CaB2Se4 (Cccm) / MACE-MPA-0 (machine-learned potential) / volume: 22 A^3/atom
Gd2Ir2Be (Immm) / r²SCAN / volume: 19 A^3/atom